Bi4Ga4CdSe (R3m, No. 160) | r²SCAN | unit cell volume (hexagonal axes) 944.2 Å³ | number of atoms in the cell 30
cubic Laves phase Cr2Zr | vdW-DF-cx | unit cell volume 351.8 Å³ | number of atoms in the cell 24 | volume per atom 14.66 Å³
YbAuIn2 (Cmcm) | MACE-MPA-0 (machine-learned potential) | unit cell volume (16 atoms) 386.3 Å³
CeNi2Zn (P63/mmc) | r²SCAN | unit cell volume 368.9 Å³ | number of formula units Z 6 | volume per atom 15.37 Å³
IrGe2 (Pnnm, No. 58) | r2SCAN+rVV10 | unit cell volume 101.8 Å³ | number of atoms in the cell 6 | volume per atom 16.97 Å³
ScNi2Al4 (Pnma) | r²SCAN | unit cell volume 413.3 Å³ | number of atoms in the cell 28
MoTi4N5 (R-3m, No. 166) | MACE-MPA-0 (machine-learned potential) | unit cell volume (hexagonal axes, 30 atoms) 291.1 Å³
AgRu (Cmmm, No. 65) | MACE-MPA-0 (machine-learned potential) | unit cell volume 63.65 Å³ | number of formula units Z 2
AlInN2 (P3m1) | PBE+D3(BJ) | unit cell volume 128.4 Å³ | number of formula units Z 3
Au2Cs3Cl3IBr (I-4m2, No. 119) | PBEsol | unit cell volume (Z = 2) 732.7 Å³
CrTlS2 (R3m, No. 160) | r2SCAN+rVV10 | unit cell volume (hexagonal axes, Z = 3) 244.3 Å³ | volume per atom 20.36 Å³
PtRuPd2Si8 (Pmm2, No. 25) | PBE | unit cell volume (12 atoms) 191.3 Å³
TaSe2 (tantalum diselenide) (R-3m, No. 166) | vdW-DF2 | unit cell volume (hexagonal axes, 9 atoms) 228.6 Å³
ZrTi3Ge2 (Fmm2) | r²SCAN | unit cell volume 412.9 Å³ | number of atoms in the cell 24
BaSrTi2O6 (Pmm2) | PBE | unit cell volume (10 atoms) 128.1 Å³
PtNb3Ta (Cmmm, No. 65) | PBEsol | unit cell volume 339.3 Å³ | number of atoms in the cell 20